Simulation summary

* cesium yttrium zinc selenide CsYZnSe₃ (Cmcm): HSE06 hybrid DFT conventional cell volume 740.8 Å³, number of formula units Z 4